Simulation summary

Task: estimate the r²SCAN result for Rb3PuF7 (rubidium plutonium fluoride) in Cm.
Answer: μ_Pu 3.53 Bohr magnetons

Q: What does r²SCAN give for ScZr3Fe8 in R3m?
A: The μ_Sc is -0.64 Bohr magnetons.

Q: What does r2SCAN+rVV10 give for CrSb3S8 in R-3m?
A: The μ_Cr is 2.47 Bohr magnetons.

Q: What does r²SCAN give for Rb3Li2HgF8 (rubidium lithium mercury fluoride) in P-3m1?
A: The μ_Hg is 0.22 Bohr magnetons.

Q: What does r²SCAN give for La3MnSi2 (lanthanum manganese silicide) in Pnma?
A: The μ_Mn is 3.63 Bohr magnetons.